At the MACE-MPA-0 (machine-learned potential) level, orthorhombic HfFe$_2$PbO$_6$ (Pmn2$_1$, #31) (remark: not the ground state) shows a volume of the conventional unit cell (20 atoms) of 241.0 Å³.

At the GFN1-xTB (tight binding) level, tetragonal GaInN$_2$ (P-4m2, #115) shows a volume of the conventional unit cell of 59.33 Å³ and a number of formula units Z of 1.